With DFT (r2SCAN), we obtain for a (110)-oriented rock salt dysprosium monoselenide surface (terminated by half a plane of DySe over DySe) a WF of 2.49 eV.
Calculations on a (100) slab of Mn3Ga2Al2 intermetallic (film thickness ~8 Å, plane indexed on the ordered lattice, Tl replacing the outermost Al atoms) with HISS (remark: doubtful) yield a WF of 4.34 eV.
With DFT (r2SCAN), we obtain for the (001) facet of Y5Rh4Ir intermetallic in P4/mmm (terminated by half a plane of Rh over Y, Rh, Y, Rh, Y and Rh) a WF of 3.60 eV.
With DFT (r2SCAN), we obtain for the (101) surface of HfTiCu2Sn4 in P4mm (ending in Sn over CuSn) a WF of 4.70 eV.
With DFT (r2SCAN), we obtain for the (110) facet of lanthanum platinum silicide (LaPtSi2) in Cmcm (terminated by La over Si) a WF of 2.93 eV.
Calculations on a (111)-oriented L12 Pt3Zr surface in Pm-3m with r2SCAN+rVV10 yield a WF of 5.12 eV.
Calculations on the (11-20) facet of YPt2Ga intermetallic in P6_3/mmc (t_film = 10.8 Å) with BLYP yield a WF of 3.35 eV.
With DFT (r2SCAN), we obtain for the (101) facet of terbium nickel rhodium arsenide (TbNiRhAs2) in P4/nmm (NM calculation) a WF of 3.52 eV.